First-principles data

Task: estimate the r²SCAN result for Sn₃Pd₂RhLa₃ (P-62m, #189).
Answer: Im ε_inter at ħω = 0.5 eV 17, Im ε_inter at ħω = 0.75 eV 12, Im ε_inter at ħω = 1 eV 26, Im ε_inter at ħω = 1.25 eV 20, Im ε_inter at ħω = 1.5 eV 28 and Im ε_inter at ħω = 2 eV 19

Task: estimate the r²SCAN result for PtMnGe (P-6m2, #187).
Answer: Im ε_inter at ħω = 0.5 eV 33, Im ε_inter at ħω = 0.75 eV 42, Im ε_inter at ħω = 1 eV 23, Im ε_inter at ħω = 1.25 eV 17, Im ε_inter at ħω = 1.5 eV 16 and Im ε_inter at ħω = 2 eV 19